Compound; Space group; Method; Unit cell volume (8 atoms) [Å³]
carbon (C); Fd-3m; r2SCAN; 45.00